Computed values

According to r2SCAN + SOC, electrons in Hf3ZrO8 (I-42m) has a thermopower at 600 K for a doping level of 1e+18 cm⁻³ of -724 μV/K, a thermopower at 600 K for a doping level of 1e+19 cm⁻³ of -526 μV/K, a thermopower at 600 K for a doping level of 1e+20 cm⁻³ of -332 μV/K and a thermopower at 600 K for a doping level of 1e+21 cm⁻³ of -153 μV/K.

At the HSE06 + SOC level, mobile holes (h⁺) in rhombohedral strontium hafnium oxide (SrHfO$_{3}$) (R-3c, No. 167) shows a thermopower at 600 K for a doping level of 1e+18 cm⁻³ of 845 μV/K, a thermopower at 600 K for a doping level of 1e+19 cm⁻³ of 647 μV/K, a thermopower at 600 K for a doping level of 1e+20 cm⁻³ of 448 μV/K and a thermopower at 600 K for a doping level of 1e+21 cm⁻³ of 253 μV/K.

At the HSE06 + SOC level, negative charge carriers (e⁻) in monoclinic HgAg$_{2}$SiTeSe$_{3}$ (Cm, No. 8) shows a thermopower at 600 K for a doping level of 1e+18 cm⁻³ of -333 μV/K, a thermopower at 600 K for a doping level of 1e+19 cm⁻³ of -155 μV/K and a thermopower at 600 K for a doping level of 1e+20 cm⁻³ of -76 μV/K.

At the HSE06 + SOC level, holes in PbTaF7 (P21/m) shows a thermopower at 600 K for a doping level of 1e+18 cm⁻³ of 744 μV/K, a thermopower at 600 K for a doping level of 1e+19 cm⁻³ of 545 μV/K, a thermopower at 600 K for a doping level of 1e+20 cm⁻³ of 347 μV/K and a thermopower at 600 K for a doping level of 1e+21 cm⁻³ of 154 μV/K.

At the r2SCAN + SOC level, mobile holes (h⁺) in monoclinic InHg$_{2}$AgS$_{4}$ (Cm, No. 8) (remark: The undoped crystal's own electrons and holes change the coefficient by 10 μV/K or more up to 10¹⁹ per cm³ at 300 K, up to 10²⁰ at 600 K and up to 10²⁰ at 900 K, and the second set's often at heavier doping and lower temperature too. Those values, of which some even have their sign reversed, hang on the gap, and on giving electrons and holes the same relaxation time. r2SCAN usually makes a gap too narrow. HSE06 gives these bands a gap of 0.68 eV) shows a thermopower at 600 K for a doping level of 1e+18 cm⁻³ of -71 μV/K, a thermopower at 600 K for a doping level of 1e+19 cm⁻³ of 32 μV/K, a thermopower at 600 K for a doping level of 1e+20 cm⁻³ of 213 μV/K and a thermopower at 600 K for a doping level of 1e+21 cm⁻³ of 84 μV/K.

According to HSE06 + SOC, negative charge carriers (e⁻) in tetragonal Ga$_{3}$CuAs$_{2}$Se$_{2}$ (P-4m2, No. 115) has a thermopower at 600 K for a doping level of 1e+18 cm⁻³ of -278 μV/K, a thermopower at 600 K for a doping level of 1e+19 cm⁻³ of -121 μV/K and a thermopower at 600 K for a doping level of 1e+20 cm⁻³ of -84 μV/K.

At the r2SCAN + SOC level, negative charge carriers (e⁻) in cubic GaLi (Fd-3m, No. 227) (remark: The undoped crystal's own electrons and holes change the coefficient by 10 μV/K or more up to 10²¹ per cm³ at 300 K, up to 10²¹ at 600 K and up to 10²¹ at 900 K, and the second set's often at heavier doping and lower temperature too. Those values hang on the overlap, and on giving electrons and holes the same relaxation time. r2SCAN can close a real gap. HSE06 gives these bands no gap) shows a thermopower at 600 K for a doping level of 1e+18 cm⁻³ of -10 μV/K, a thermopower at 600 K for a doping level of 1e+19 cm⁻³ of -11 μV/K, a thermopower at 600 K for a doping level of 1e+20 cm⁻³ of -20 μV/K and a thermopower at 600 K for a doping level of 1e+21 cm⁻³ of -67 μV/K.

At the r2SCAN + SOC level, electrons in HP-Bi2O3 (P31c) shows a thermopower at 600 K for a doping level of 1e+18 cm⁻³ of -458 μV/K, a thermopower at 600 K for a doping level of 1e+19 cm⁻³ of -265 μV/K, a thermopower at 600 K for a doping level of 1e+20 cm⁻³ of -106 μV/K and a thermopower at 600 K for a doping level of 1e+21 cm⁻³ of -65 μV/K.

According to r2SCAN + SOC, electrons in Ag3TaSe2S2 (Cmm2) has a thermopower at 600 K for a doping level of 1e+18 cm⁻³ of -707 μV/K, a thermopower at 600 K for a doping level of 1e+19 cm⁻³ of -509 μV/K, a thermopower at 600 K for a doping level of 1e+20 cm⁻³ of -312 μV/K and a thermopower at 600 K for a doping level of 1e+21 cm⁻³ of -118 μV/K.

At the HSE06 + SOC level, mobile holes (h⁺) in monoclinic Ba$_{2}$Sb$_{2}$O$_{2}$Se$_{3}$ (C2/m, No. 12) shows a thermopower at 600 K for a doping level of 1e+18 cm⁻³ of 590 μV/K, a thermopower at 600 K for a doping level of 1e+19 cm⁻³ of 394 μV/K, a thermopower at 600 K for a doping level of 1e+20 cm⁻³ of 210 μV/K and a thermopower at 600 K for a doping level of 1e+21 cm⁻³ of 73 μV/K.

According to HSE06 + SOC, holes in MgGa2GeN4 (I-42m) has a thermopower at 600 K for a doping level of 1e+18 cm⁻³ of 740 μV/K, a thermopower at 600 K for a doping level of 1e+19 cm⁻³ of 542 μV/K, a thermopower at 600 K for a doping level of 1e+20 cm⁻³ of 347 μV/K and a thermopower at 600 K for a doping level of 1e+21 cm⁻³ of 168 μV/K.

According to r2SCAN + SOC, mobile holes (h⁺) in monoclinic Ge$_{3}$TeSe$_{2}$ (P2$_{1}$/m, No. 11) (remark: The undoped crystal's own electrons and holes change the coefficient by 10 μV/K or more up to 10¹⁸ per cm³ at 300 K, up to 10¹⁹ at 600 K and up to 10²⁰ at 900 K, and the second set's often at heavier doping and lower temperature too. Those values, of which some even have their sign reversed, hang on the gap, and on giving electrons and holes the same relaxation time. r2SCAN usually makes a gap too narrow. HSE06 gives these bands a gap of 0.42 eV) has a thermopower at 600 K for a doping level of 1e+18 cm⁻³ of -113 μV/K, a thermopower at 600 K for a doping level of 1e+19 cm⁻³ of 136 μV/K, a thermopower at 600 K for a doping level of 1e+20 cm⁻³ of 157 μV/K and a thermopower at 600 K for a doping level of 1e+21 cm⁻³ of 38 μV/K.

At the HSE06 + SOC level, negative charge carriers (e⁻) in tetragonal BaMo$_{4}$O$_{16}$P$_{2}$ (I-42m, No. 121) (remark: The electrons are so heavy that they may hop rather than move in bands, which the calculation assumes) shows a thermopower at 600 K for a doping level of 1e+18 cm⁻³ of -817 μV/K, a thermopower at 600 K for a doping level of 1e+19 cm⁻³ of -618 μV/K, a thermopower at 600 K for a doping level of 1e+20 cm⁻³ of -419 μV/K and a thermopower at 600 K for a doping level of 1e+21 cm⁻³ of -216 μV/K.

According to r2SCAN + SOC, negative charge carriers (e⁻) in double perovskite NbLuSr$_{2}$O$_{6}$ has a thermopower at 600 K for a doping level of 1e+18 cm⁻³ of -715 μV/K, a thermopower at 600 K for a doping level of 1e+19 cm⁻³ of -518 μV/K, a thermopower at 600 K for a doping level of 1e+20 cm⁻³ of -328 μV/K and a thermopower at 600 K for a doping level of 1e+21 cm⁻³ of -157 μV/K.

At the r2SCAN + SOC level, electrons in SrYAgTe2Se (Cmcm) (remark: The undoped crystal's own electrons and holes change the coefficient by 10 μV/K or more up to 10¹⁸ per cm³ at 900 K, and the second set's often at heavier doping and lower temperature too. Those values hang on the gap, and on giving electrons and holes the same relaxation time. r2SCAN usually makes a gap too narrow. HSE06 gives these bands a gap of 1.37 eV) shows a thermopower at 600 K for a doping level of 1e+18 cm⁻³ of -532 μV/K, a thermopower at 600 K for a doping level of 1e+19 cm⁻³ of -336 μV/K, a thermopower at 600 K for a doping level of 1e+20 cm⁻³ of -159 μV/K and a thermopower at 600 K for a doping level of 1e+21 cm⁻³ of -54 μV/K.

According to HSE06 + SOC, mobile holes (h⁺) in 3R-copper indium oxide has a thermopower at 600 K for a doping level of 1e+18 cm⁻³ of 822 μV/K, a thermopower at 600 K for a doping level of 1e+19 cm⁻³ of 624 μV/K, a thermopower at 600 K for a doping level of 1e+20 cm⁻³ of 426 μV/K and a thermopower at 600 K for a doping level of 1e+21 cm⁻³ of 228 μV/K.